Simulation summary

Within r2SCAN, tetragonal Zr4Ta2N3 in P4mm, No. 99 is found to have a mass density of 9.65 g/cm3, an E_hull (compound itself excluded from the hull) of 58 meV per atom, an E_coh per atom of 7.17 eV atom⁻¹ and a density of states at the Fermi energy of 0.51 per eV per atom.
Within r2SCAN+U, tetragonal Rb2NiPdF6 in P4/mmm, No. 123 is found to have a mass density of 5.07 g/cm3.
Within LDA, tetragonal V3RhH in P42/mmc, No. 131 is found to have a mass density of 7.95 g/cm3 and a density of states at the Fermi energy of 0.78 per eV per atom.
Within r2SCAN, tetragonal Ag3Sb in P4/nmm, No. 129 is found to have a mass density of 9.19 g/cm3, an E_coh per atom of 2.74 eV atom⁻¹ and a density of states at the Fermi energy of 0.308 per eV per atom. Experiment gives Ag3Sb (dyscrasite) a density of 9.74 g/cm³ (given as specific gravity).
Within r2SCAN+rVV10, RhSBr5 in P-1 is found to have a mass density of 4.41 g/cm3, an E_hull (compound itself excluded from the hull) of 14 meV per atom and an E_coh per atom of 2.66 eV atom⁻¹.
Within r2SCAN, orthorhombic La2Co2O5 in Ima2, No. 46 is found to have a mass density of 6.49 g/cm3, an E_hull (compound itself excluded from the hull) of 53 meV per atom and an E_coh per atom of 6.03 eV atom⁻¹.
orthorhombic Cr5As3 in Pnma, No. 62 was studied in r2SCAN+rVV10, where its mass density equals 6.47 g/cm3, its E_hull (compound itself excluded from the hull) equals 108 meV per atom, its E_coh per atom equals 3.69 eV atom⁻¹ and its density of states at the Fermi energy equals 0.54 per eV per atom.
Within r2SCAN, triclinic Cr3O8 in P-1, No. 2 is found to have a mass density of 3.13 g/cm3 and an E_coh per atom of 4.80 eV atom⁻¹.
cubic Lu2MnO4 in Fd-3m, No. 227 was studied in r2SCAN+U, where its mass density equals 7.98 g/cm3 and its E_hull (compound itself excluded from the hull) equals 77 meV per atom.
Within r2SCAN, rhombohedral Hf3Ni3SbAs3 in R3c, No. 161 is found to have a mass density of 10.64 g/cm3 and an E_coh per atom of 5.19 eV atom⁻¹.
Within r2SCAN+U+rVV10, O'3-NaNiO2 in C2/m, No. 12 is found to have a mass density of 4.86 g/cm3 and an E_hull (compound itself excluded from the hull) of -37 meV per atom. In experiments on it, the density is 4.72 g/cm³ (monoclinic low-temperature form).
Within r2SCAN, tetragonal HfSn2O6 in P42/mnm, No. 136 is found to have a mass density of 7.69 g/cm3, an E_hull (compound itself excluded from the hull) of 34 meV per atom and an E_coh per atom of 5.80 eV atom⁻¹.